Computed values

Sc2Zr3Al3 in Pm by r²SCAN -> energy above the ground-state hull 98 meV atom⁻¹, cohesion energy 4.83 eV/atom, density of states at the Fermi level 0.60 per eV per atom, bare Sommerfeld coefficient 11.28 mJ/(mol K²), mass density 4.50 g/cm3
Ca2InSi2 in P4/mbm by r²SCAN -> energy above the ground-state hull 58 meV atom⁻¹, cohesion energy 3.67 eV/atom, density of states at the Fermi level 0.32 per eV per atom, bare Sommerfeld coefficient 3.80 mJ/(mol K²), mass density 3.61 g/cm3